Computed values

compound, space group, system, method, remark, net magnetic moment μ [Bohr magnetons per atom]
AlCo2Si, "Fm-3m, cubic", moments aligned ferromagnetically, HSEsol, -, 0.34
RbTiSn2Cl8, P-1, -, r2SCAN+U+rVV10, -, 0.08
BaEuCu2S2F2, P4mm, -, r2SCAN meta-GGA, -, 0.88
Ba6MgIn2, C2/m, -, r2SCAN meta-GGA, -, 0.21
hexagonal FeMnP, "P-62m, hexagonal", -, r2SCAN meta-GGA, -, 1.50
Ba16Co15VO48, P-1, -, r2SCAN+U, the magnetic order is undecided, 0.00
UCdCaF8, "I-4m2, tetragonal", -, r2SCAN+U, -, 0.18
CuHo2Ge3, "P3m1, trigonal", -, r2SCAN meta-GGA, 4f moments left out, 0.00
Al2Re3B, "P4_132, cubic", -, r2SCAN meta-GGA, -, 0.00
ZnBeSe2, Pna21, -, r2SCAN+rVV10, -, 0.00
Pd6FeSb, "P4/mmm, tetragonal", -, LDA (VWN), -, 0.56
AuMn2C, "C2/m, monoclinic", -, r2SCAN+rVV10, -, 1.41